Calculated properties

Sr6Au3Zn [P2_1/m] by r²SCAN => plasma frequency ω_p 1.85 eV, rms band velocity at the Fermi level 2.67 ×10⁵ m/s, ρλ 42.7 ×10⁻¹⁶ Ω m², lowest plasma frequency ω_p 1.54 eV, largest intraband plasma frequency 2.25 eV, electrical resistivity times electron mean free path (ρ·λ) for transport along the best axis 30.9 ×10⁻¹⁶ Ω m²
AuTi4S8 [F-43m] by r²SCAN => plasma frequency ω_p 1.81 eV, rms band velocity at the Fermi level 2.20 ×10⁵ m/s, ρλ 34.8 ×10⁻¹⁶ Ω m²
La2Cu2Ga3 [C2/m] by r²SCAN => plasma frequency ω_p 3.60 eV, rms band velocity at the Fermi level 4.24 ×10⁵ m/s, ρλ 17.4 ×10⁻¹⁶ Ω m², lowest plasma frequency ω_p 3.46 eV, largest intraband plasma frequency 3.79 eV, electrical resistivity times electron mean free path (ρ·λ) for transport along the best axis 16.1 ×10⁻¹⁶ Ω m²
VIr7 [Fm-3m] by r²SCAN => plasma frequency ω_p 7.44 eV, rms band velocity at the Fermi level 6.68 ×10⁵ m/s, ρλ 6.59 ×10⁻¹⁶ Ω m², transport spin polarization 3 %
Mg3Zn13 [Amm2] by r²SCAN => plasma frequency ω_p 8.29 eV, rms band velocity at the Fermi level 11.7 ×10⁵ m/s, ρλ 8.84 ×10⁻¹⁶ Ω m², lowest plasma frequency ω_p 8.27 eV, largest intraband plasma frequency 8.32 eV, electrical resistivity times electron mean free path (ρ·λ) for transport along the best axis 8.73 ×10⁻¹⁶ Ω m²
SrMg3Pt2 [C2/m] by r²SCAN => plasma frequency ω_p 3.33 eV, rms band velocity at the Fermi level 5.49 ×10⁵ m/s, ρλ 26.0 ×10⁻¹⁶ Ω m², lowest plasma frequency ω_p 2.80 eV, largest intraband plasma frequency 3.76 eV, electrical resistivity times electron mean free path (ρ·λ) for transport along the best axis 21.0 ×10⁻¹⁶ Ω m²
Ba5P2 [C2/c] by r²SCAN+rVV10 => plasma frequency ω_p 1.05 eV, rms band velocity at the Fermi level 1.76 ×10⁵ m/s, ρλ 85.8 ×10⁻¹⁶ Ω m², lowest plasma frequency ω_p 0.85 eV, largest intraband plasma frequency 1.28 eV, electrical resistivity times electron mean free path (ρ·λ) for transport along the best axis 63.4 ×10⁻¹⁶ Ω m²
HoZrSb [I4/mmm] by r²SCAN+rVV10 => plasma frequency ω_p 3.33 eV, rms band velocity at the Fermi level 3.33 ×10⁵ m/s, ρλ 16.6 ×10⁻¹⁶ Ω m², lowest plasma frequency ω_p 2.68 eV, largest intraband plasma frequency 3.61 eV, electrical resistivity times electron mean free path (ρ·λ) for transport along the best axis 14.3 ×10⁻¹⁶ Ω m²
U2MnCo3Si4 [P-4m2] by r²SCAN => plasma frequency ω_p 2.54 eV, rms band velocity at the Fermi level 2.51 ×10⁵ m/s, ρλ 22.6 ×10⁻¹⁶ Ω m², lowest plasma frequency ω_p 1.01 eV, largest intraband plasma frequency 3.02 eV, electrical resistivity times electron mean free path (ρ·λ) for transport along the best axis 16.4 ×10⁻¹⁶ Ω m²
YB [P4/mmm] by r²SCAN => plasma frequency ω_p 2.21 eV, rms band velocity at the Fermi level 3.22 ×10⁵ m/s, ρλ 34.6 ×10⁻¹⁶ Ω m², lowest plasma frequency ω_p 1.68 eV, largest intraband plasma frequency 3.01 eV, electrical resistivity times electron mean free path (ρ·λ) for transport along the best axis 20.4 ×10⁻¹⁶ Ω m²
Ba2Mg3Ga2 [C2/m] by r²SCAN => plasma frequency ω_p 3.26 eV, rms band velocity at the Fermi level 5.15 ×10⁵ m/s, ρλ 25.4 ×10⁻¹⁶ Ω m², lowest plasma frequency ω_p 2.27 eV, largest intraband plasma frequency 3.72 eV, electrical resistivity times electron mean free path (ρ·λ) for transport along the best axis 19.6 ×10⁻¹⁶ Ω m²
EuZrAs2 [R-3m] by r²SCAN => plasma frequency ω_p 1.92 eV, rms band velocity at the Fermi level 2.80 ×10⁵ m/s, ρλ 41.8 ×10⁻¹⁶ Ω m², lowest plasma frequency ω_p 1.33 eV, largest intraband plasma frequency 2.16 eV, electrical resistivity times electron mean free path (ρ·λ) for transport along the best axis 32.5 ×10⁻¹⁶ Ω m²